| compound | space group | method | distance to the next valence band of its spin [eV] |
|---|---|---|---|
| LiMgWF6 | P-31c | r2SCAN+U | 0.00 |
| Ir1 Li2 O6 Pb1 | R3 | DFT (r2SCAN) | 0.11 |
| F5 Pt1 Tl2 | Immm | DFT (r2SCAN) | 0.83 |
| Gd2Zr2O7 | Fd-3m | DFT (r2SCAN) | 0.00 |
| CrP3O9 (chromium(III) metaphosphate) | P-6c2 | r2SCAN+U | 0.00 |
| Cl2 I4 Rb2 V1 | C2/m | r2SCAN+U+rVV10 | 0.24 |
| Cu1 F6 K1 Ni1 | Ima2 | r2SCAN+U | 0.16 |
| Cl9 Cs3 Fe2 | P-3m1 | r2SCAN+U+rVV10 | 0.00 |
| La1 Ni1 O6 Ra1 Ru1 | I-4 | r2SCAN+U | 0.02 |
| Na5 Te5 U1 | C2/m | r2SCAN+rVV10 | 0.00 |
| Ca2 Rb3 Te6 U1 | C2/m | r2SCAN+rVV10 | 0.00 |
| Mn1 O6 Sn1 Sr2 | P4/mmm | r2SCAN+U | 0.00 |
| Mg4MnTe5 | I-4 | r2SCAN+rVV10 | 0.00 |
| Bi2 Np1 Se6 Tl3 | C2/m | r2SCAN+rVV10 | 0.14 |
| NaFeGe2O6 | C2/c | r2SCAN+U | 0.00 |
| Rb2FeP2O6 | C2/m | r2SCAN+U | 0.77 |
| Sr3CaNi2W2O12 | P1 | r2SCAN+U | 0.02 |
| SrCuF6 | P-1 | DFT (r2SCAN) | 0.36 |
| Br2 Cl1 V1 | Cmcm | r2SCAN+U+rVV10 | 0.00 |
| Mn1 O10 Si4 Zn1 | P4/ncc | r2SCAN+U | 0.00 |
| CsGdTeS | P-6m2 | r2SCAN+rVV10 | 0.00 |
| Cr1 Fr2 S2 | Ibam | r2SCAN+rVV10 | 0.13 |
| Ac2 S6 Tl2 U1 | C2/m | r2SCAN+rVV10 | 0.00 |
| Ag1 O8 S2 Te1 | C2/m | r2SCAN+rVV10 | 0.01 |